{"compound": "apatite-type Cd5(PO4)3Cl", "method": "r²SCAN", "effective hole mass along the crystallographic c axis [mₑ]": 0.51}